Simulation summary

According to r2SCAN+rVV10, Y6IrI10 (P-1) has a ratio of bulk to shear moduli (K/G) of 1.51, a longitudinal sound velocity vL of 2.77 km/s, a S-wave velocity VS of 1.64 km/s, an average sound velocity of 1.82 km/s, a Debye temp. of 163 K and a κL,min of 0.30 W m⁻¹ K⁻¹. According to r2SCAN+rVV10, wurtzite gallium antimonide (P63mc) has a C11 of 107 GPa, a C12 of 35.6 GPa, a C13 of 22.5 GPa, a C33 of 126 GPa and a C44 of 27.9 GPa. At the r2SCAN+SOC level, TaMnNi2 (P4/mmm) shows a magnetic anisotropy constant K of -6.14 MJ/m³, an E_MAE of -1.9 meV per magnetic atom and a spin-only magnetisation of 0.44 T. According to SevenNet-l3i5 (machine-learned potential), Cs2CuPbF6 (Fm-3m) has a ΔEf of -2.3 eV per atom. At the DFT-r2SCAN level, the 155Gd Mössbauer spectrum of GdAu (Pm-3m) shows a Gd Mössbauer isomer shift with respect to a source in SmPd3 of 0.21 mm/s, a quadrupole coupling eQV_zz at the Gd site of -0.66 mm/s, a gadolinium electric field gradient (Vzz) of -1.51 ×10²¹ V/m² and a (Vxx − Vyy)/Vzz at the Gd site of 0.00. At the DFT-r2SCAN level, La2Ni2Ga3Sn (Cmmm) shows a lanthanum electric field gradient (Vzz) of 3.35 ×10²¹ V/m², a (Vxx − Vyy)/Vzz at the La site of 0.23, a size of the La NMR quadrupolar coupling CQ of 16.7 MHz, a highest ν_NQR(La) of 3.55 MHz, a nickel electric field gradient (Vzz) of -2.49 ×10²¹ V/m² and a (Vxx − Vyy)/Vzz at the Ni site of 0.24. At the DFT-r2SCAN level, Sc2Rh5B2As (P4/mbm) shows a real part of the dielectric function at 633 nm of 7.3 and an imaginary part of the dielectric function at 633 nm of 21. At the DFT-r2SCAN level, SrPtCuAs2 (P4/nmm) shows a bulk resistivity times mean free path along the axis where the product is largest of 46.9 ×10⁻¹⁶ Ω m². At the AM05 level, Cs2Ba3(P2O7)2 (P212121) shows a computed bandgap energy of 5.0 eV. According to r2SCAN+rVV10, cadmium(II) chloride (R-3m) has a constant-volume specific heat (Cv, 298 K) of 0.388 J g⁻¹ K⁻¹. At the DFT-r2SCAN level, CoNi6Sn (P-6m2) shows a real part of the dielectric function at 633 nm of -12 and an imaginary part of the dielectric function at 633 nm of 23. According to DFT-HSE06, AgAu2Pb (Cmc21) (under biaxial strain of -0.75% in the (100) plane) has a computed bandgap energy of 0.0 eV. According to r2SCAN+SOC, CuGa2AsS2 (I-4m2) (remark: The undoped crystal's own electrons and holes change the coefficient by 10 μV/K or more up to 10¹⁹ per cm³ at 600 K and up to 10¹⁹ at 900 K, and the second set's often at heavier doping and lower temperature too. Those values, of which some even have their sign reversed, hang on the gap, and on giving electrons and holes the same relaxation time. r2SCAN usually makes a gap too narrow. HSE06 gives these bands a gap of 1.14 eV) has an intrinsic carrier concentration at 300 K of 3.1e+15 cm^-3, an intrinsic carrier concentration at 600 K of 5.1e+17 cm^-3 and an intrinsic carrier concentration at 900 K of 3.9e+18 cm^-3. According to DFT-r2SCAN, La4Au9Al13 (P-6m2) has a C11 of 163 GPa, a C12 of 84.6 GPa, a C13 of 77.0 GPa, a C33 of 169 GPa and a C44 of 57.8 GPa. According to DFT-r2SCAN, a neutral Hf vacancy in Sc2Hf2N3 (P-1) (28-atom cell, from the pure elements) has an E_f of 3.4 eV. At the DFT-r2SCAN level, the Sc2Mn3Cu9Sb7(11-20) surface (P-6) shows a surface energy per unit area of 0.6 J/m^2.